[r2SCAN] DyIrSi [Pnma] (remark: 4f levels left out): calculated electronic band gap = 0.00 eV
[r²SCAN+U] Rb3UI2Cl6 [C2/m]: magnitude of ms(U) with SOC = 1.07 μ_B, net spin moment μS from a spin-orbit calculation = 0.93 μB per formula unit
[r²SCAN+U shifted to the HSE06 gap] Zn2VWO6 [P2_1/c]: 589 nm refractive index for polarization 8° off the c-axis = 2.36, index of refraction for b-polarized light (589 nm) = 2.49, refractive index nearly perpendicular to (100) at a wavelength of 589 nm = 2.62
[r2SCAN] ZrO2 [P63/mmc]: E_f = -3.17 eV/atom; vs experiment: ZrO2 (monoclinic, P21/c): formation enthalpy -258.5 kcal/mol, or -3.737 eV/atom (298 K)
[r2SCAN] Ti2O(PO4)2 [P-1]: electron–LO-phonon coupling constant αe = 9.37, hole polaron coupling constant (Froehlich alpha) = 8.28, average LO phonon energy = 92 meV
[r²SCAN+U] Ca3Cu2V3O12 [Fddd]: fractional change in magnetic moment per fractional change in volume = -0.61
[HSE06] HgV2O2F8 [P-1]: calculated electronic band gap = 4.88 eV
[r2SCAN] MgTe [F-43m]: powder SHG coefficient = 8.80 pm/V, maximum SHG coefficient d for parallel pump and harmonic polarizations = 12.0 pm/V, RI = 2.227, Miller's ratio = 0.142 pm/V
[r²SCAN+rVV10 and r²SCAN] Ta2O5 (tantala) [C2/m]: electron–LO-phonon coupling constant αe = 2.07, Eb (electron polaron) = 174 meV, polaron effective mass m*p (electron) = 0.93 m₀, average LO phonon energy = 83 meV
[r²SCAN with HSE06 band edges] Y4Al4O11 [P1], O vacancy, site 1a at 0.22 0.84 0.71 (remark: The perfect crystal gains by a distortion that a defect or a carrier set off in another calculation, so it is probably unstable at 0 K, and these numbers are for the undistorted form): emission FWHM at 300 K for hole capture in charge state -1 = 0.51 eV
[WC] MgCd3S3Se [P3m1], +2.4% biaxial strain in the (0001) plane, other dimensions held: E(ε) − E(0) = 11.53 meV per atom, ⟨σ∥⟩ (tension positive) = 2.882 GPa
[r2SCAN] Ti4Ru3Al [Pmmm]: average interband contribution to Im(ε) in the 800–2500 nm range = 32